Computed values

## BeCdSn₂P₄ (space group I4̄)
HSE results
total magnetic moment: 0.00 μB per formula unit

## Fe₅PtPdNi₃ (space group P4mm)
GGA-PBEsol results
remark: another spin order may be lower
total spin moment: 16.13 μB/formula unit

## RbLi(NO₃)₂ (space group P1)
r²SCAN results
magnetic moment per formula unit: 0.00 μB

## TlGaF₆ (space group Pmmm)
optB86b-vdW results
magnetic moment: 0.00 μB/formula unit

## BaPdGe3 (space group I4mm)
r²SCAN+rVV10 results
total magnetic moment per formula unit: 0.00 μB

## LiY₈Cu₃P₄O₈ (space group P6₃mc)
r²SCAN results
magnetic moment: 0.00 μB per formula unit

## Li2MgHgF8 (space group Cmmm)
r²SCAN results
total magnetic moment per formula unit: 0.00 μB

## Be2Si (space group Fm-3m)
GGA-PBE results
total magnetic moment per formula unit: 0.00 μB

## Y₃Sn (space group Pm3̄m)
r²SCAN results
total spin moment per formula unit: 2.47 μB

## BaW₂O₆ (space group Cmcm)
HSEsol results
magnetic moment: 0.00 μB per formula unit

## SrZnAl₂S₅ (space group P2₁)
r²SCAN results
total magnetic moment per formula unit: 0.00 μB

## VFe (space group P4/nmm)
HSE results
remark: doubtful; other calculations of this phase find no net moment
total spin moment: 1.37 μB/formula unit